Calculated properties

DFT-PBE gives matlockite-type BaClF [P4/nmm] a formation energy of -3.30 eV/atom. DFT-r2SCAN gives orthorhombic Li2PbGeO4 [No. 31] a formation energy of -1.89 eV/atom. DFT-HSE06 predicts that TaPt [R-3m] (remark: doubtful: it includes the strain energy of another functional's geometry) has a formation energy of -0.41 eV/atom. DFT-r2SCAN predicts that tetragonal Ag8In [No. 139] has a formation energy of -0.02 eV/atom. r2SCAN+rVV10 predicts that rhombohedral Sr12Pb4Po3Te13 [No. 166] has a formation energy of -1.62 eV/atom. r2SCAN+SOC predicts that LaScGa4 [P6/mmm] has a formation energy of -0.68 eV/atom. PET-OMATPES (a learned potential that was trained on r2SCAN), at its own relaxed structure and not DFT's predicts that rhombohedral InF3 [No. 167] has a formation energy of -2.79 eV/atom. When InF3 (R-3c) is measured, the formation enthalpy is -3.081 eV/atom. DFT-r2SCAN gives RaAg2SiS4 [I222] a formation energy of -1.04 eV/atom. DFT-r2SCAN predicts that tetragonal Ru8Ga [No. 139] has a formation energy of 0.03 eV/atom. DFT-r2SCAN gives InGaO2 [I4/mmm] a formation energy of -1.53 eV/atom. DFT-r2SCAN predicts that Ruddlesden-Popper Sr4Ru3O10 [No. 139] has a formation energy of -2.17 eV/atom. MACE-MPA-0 (machine-learned potential) predicts that tetragonal Ta2Zr2Ru [No. 139] has a formation energy of -0.13 eV/atom.